Simulation summary

CrIr₃ (space group No. 194), +1.5% uniaxial strain along [0001]
functional: PBEsol+DMFT
electronic heat capacity coefficient γ: 11.292 mJ/(mol K²)

Ta₀.₆₁Bi₀.₂₉Al₀.₁O₂.₁₁ glass
functional: r²SCAN+rVV10
remark: a learned potential made the glass
vibrational entropy at 300 K: 2.63 k_B per atom
zero-point energy: 67.9 meV/atom

Sr₄TeSe₃ (space group No. 13)
functional: r²SCAN+rVV10
isochoric heat capacity (50 K): 91.2 J/(mol K)
isochoric heat capacity (100 K): 159.2 J/(mol K)
isochoric heat capacity (200 K): 188.0 J/(mol K)
isochoric heat capacity (298 K): 194.4 J/(mol K)
isochoric heat capacity (600 K): 198.4 J/(mol K)
isochoric heat capacity (1000 K): 199.2 J/(mol K)

Ti2Ni3Cu3 (space group R32)
functional: a learned potential, quasi-harmonic to first order, at constant pressure, without any electrons' part, on a structure that the potential relaxed and DFT didn't
heat capacity at constant pressure at 300 K by a learned potential: 188.0 J/(mol K)

Sr2CuGa (space group P21/m)
functional: DFT-r2SCAN
energy above hull: 37 meV/atom
cohesive energy: 2.84 eV/atom
states at Fermi level: 0.50 per eV per atom
unenhanced Sommerfeld coefficient: 4.72 mJ/(mol K²)
density: 4.32 g/cm³

Ca2Zn5Si3 (space group P4mm)
functional: DFT-r2SCAN
energy above hull: 0.0 meV/atom
cohesive energy: 2.91 eV/atom
states at Fermi level: 0.21 per eV per atom
unenhanced Sommerfeld coefficient: 5.0 mJ/(mol K²)
density: 4.57 g/cm³

K2AsH (space group Cmcm)
functional: r²SCAN+rVV10
isochoric heat capacity (50 K): 41.2 J/(mol K)
isochoric heat capacity (100 K): 65.2 J/(mol K)
isochoric heat capacity (200 K): 80.4 J/(mol K)
isochoric heat capacity (298 K): 85.6 J/(mol K)
isochoric heat capacity (600 K): 91.6 J/(mol K)
isochoric heat capacity (1000 K): 95.2 J/(mol K)

RhPtRuAl₃ (space group No. 99)
functional: DFT-PBEsol
entropy at 298.15 K: 163.02 J/(mol K)

LuRuGa₂ (space group No. 11)
functional: DFT-r2SCAN
energy above hull: 19 meV/atom
cohesive energy: 4.68 eV/atom
states at Fermi level: 0.43 per eV per atom
unenhanced Sommerfeld coefficient: 4.04 mJ/(mol K²)
density: 9.97 g/cm³

Y₆Ni₂Pd (space group No. 71)
functional: DFT-r2SCAN
energy above hull: 24 meV/atom
cohesive energy: 4.60 eV/atom
states at Fermi level: 0.83 per eV per atom
unenhanced Sommerfeld coefficient: 17.64 mJ/(mol K²)
density: 5.77 g/cm³

YInS₃ (space group No. 11)
functional: r²SCAN, harmonic, at constant volume
harmonic heat capacity at 298 K by r2SCAN: 114.5 J/(mol K)

SrLa₂Mg₃ (space group No. 123)
functional: DFT-r2SCAN
energy above hull: 23 meV/atom
cohesive energy: 2.56 eV/atom
states at Fermi level: 0.84 per eV per atom
unenhanced Sommerfeld coefficient: 11.82 mJ/(mol K²)
density: 3.64 g/cm³